Calculated properties

formula; space group; theory; remark; result
Cr4AlGeC2; P-6m2, no. 187; r²SCAN; -; net moment m per formula unit 0.00 Bohr magnetons
Zn2TiO4; Imma, no. 74; HSE06; -; net moment 0.00 μB/formula unit
UBC; Cmcm; r²SCAN; -; total magnetic moment per formula unit 0.00 μB
BaMn2Bi2; I4/mmm; BEEF-vdW; -; total magnetic moment 0.00 μB per formula unit
Mg14CdZnO16; P4/mmm, no. 123; r2SCANh; -; magnetic moment 0.00 μB per formula unit
NaLaSiO4; Pnma, no. 62; r²SCAN; -; net moment 0.00 μB/formula unit
Li4Ca3Si2N6; C2/m, no. 12; r2SCAN+rVV10; -; net moment per formula unit 0.00 μB
Ca2PdH4; I4/mmm, no. 139; HSEsol; -; total spin moment 0.00 μB per formula unit
NaNiIO6; P312, no. 149; r2SCAN+U; -; magnetic moment per formula unit 0.00 μB
BaTeS3; Pnma, no. 62; HSE06; -; total spin moment 0.00 μB/formula unit
VOF3; P42nm, no. 102; r2SCAN+D4; -; total spin moment per formula unit 0.00 μB
Cu2SeSO8; Amm2, no. 38; PBEsol+U; another spin order may be lower; net moment m per formula unit 2.00 Bohr magnetons